Simulation summary

Compound  Space group  Method  Result
Na<sub>2</sub>MnHf<sub>2</sub>Se<sub>6</sub>  C2/m  r2SCAN+rVV10 shifted to the HSE06 gap  calculated absorption onset energy minus bandgap 0.22 eV; threshold energy for direct absorption of 10 per micrometer 2.51 eV; direct absorption coefficient at 589 nm 0.70 per μm; theoretical maximum power conversion efficiency of a 0.5 μm thick solar cell from direct absorption 18.3 %
Zr<sub>2</sub>FeNiSb<sub>2</sub>  I-42d  r2SCAN shifted to the HSE06 gap  calculated absorption onset energy minus bandgap 0.76 eV; threshold energy for direct absorption of 10 per micrometer 1.93 eV; direct absorption coefficient at 589 nm 19 per μm; theoretical maximum power conversion efficiency of a 0.5 μm thick solar cell from direct absorption 13.3 %
AgCo<sub>2</sub>F<sub>12</sub>  P-1  r2SCAN+U+rVV10 shifted to the HSE06 gap  calculated absorption onset energy minus bandgap 0.11 eV; threshold energy for direct absorption of 10 per micrometer 1.97 eV; theoretical maximum power conversion efficiency of a 0.5 μm thick solar cell from direct absorption 22.2 %
BK₂N₂Rb  I4/mmm  r2SCAN shifted to the HSE06 gap  calculated absorption onset energy minus bandgap 1.03 eV; threshold energy for direct absorption of 10 per micrometer 5.00 eV; direct absorption coefficient at 589 nm 0.00 per μm; theoretical maximum power conversion efficiency of a 0.5 μm thick solar cell from direct absorption 2.1 %
TlCdSF  R-3m  r2SCAN+rVV10 shifted to the HSE06 gap  calculated absorption onset energy minus bandgap 0.09 eV; threshold energy for direct absorption of 10 per micrometer 3.69 eV; direct absorption coefficient at 589 nm 0.00 per μm; theoretical maximum power conversion efficiency of a 0.5 μm thick solar cell from direct absorption 12.3 %
Li<sub>2</sub>CuBr<sub>4</sub>  C2/m  r2SCAN shifted to the HSE06 gap  calculated absorption onset energy minus bandgap 0.14 eV; threshold energy for direct absorption of 10 per micrometer 2.43 eV; direct absorption coefficient at 589 nm 0.00 per μm; theoretical maximum power conversion efficiency of a 0.5 μm thick solar cell from direct absorption 14.2 %
Ca<sub>2</sub>SnS<sub>4</sub>  Cmmm  r2SCAN+rVV10 shifted to the HSE06 gap  calculated absorption onset energy minus bandgap 0.24 eV; threshold energy for direct absorption of 10 per micrometer 3.47 eV; direct absorption coefficient at 589 nm 0.19 per μm; theoretical maximum power conversion efficiency of a 0.5 μm thick solar cell from direct absorption 15.3 %
RbPHSe<sub>3</sub>  C2/m  r2SCAN+rVV10 shifted to the HSE06 gap  calculated absorption onset energy minus bandgap 0.55 eV; threshold energy for direct absorption of 10 per micrometer 3.23 eV; direct absorption coefficient at 589 nm 0.025 per μm; theoretical maximum power conversion efficiency of a 0.5 μm thick solar cell from direct absorption 10.4 %
Ba<sub>2</sub>TiVS<sub>6</sub>  P-3m1  r2SCAN shifted to the HSE06 gap  calculated absorption onset energy minus bandgap 0.13 eV; threshold energy for direct absorption of 10 per micrometer 1.53 eV; direct absorption coefficient at 589 nm 26 per μm; theoretical maximum power conversion efficiency of a 0.5 μm thick solar cell from direct absorption 28.2 %
Cs<sub>5</sub>OBrCl<sub>2</sub>  Immm  r2SCAN+rVV10 shifted to the HSE06 gap  calculated absorption onset energy minus bandgap 1.86 eV; threshold energy for direct absorption of 10 per micrometer 6.06 eV; direct absorption coefficient at 589 nm 0.019 per μm; theoretical maximum power conversion efficiency of a 0.5 μm thick solar cell from direct absorption 1.5 %
Fr<sub>5</sub>AgPoO<sub>2</sub>  P4/mmm  r2SCAN+rVV10 shifted to the HSE06 gap  calculated absorption onset energy minus bandgap 0.97 eV; threshold energy for direct absorption of 10 per micrometer 3.10 eV; direct absorption coefficient at 589 nm 0.022 per μm; theoretical maximum power conversion efficiency of a 0.5 μm thick solar cell from direct absorption 7.4 %
La<sub>3</sub>AtO<sub>7</sub>  Cmcm  r2SCAN shifted to the HSE06 gap + SOC  calculated absorption onset energy minus bandgap 0.15 eV; threshold energy for direct absorption of 10 per micrometer 2.36 eV; direct absorption coefficient at 589 nm 0.00 per μm; theoretical maximum power conversion efficiency of a 0.5 μm thick solar cell from direct absorption 15.7 %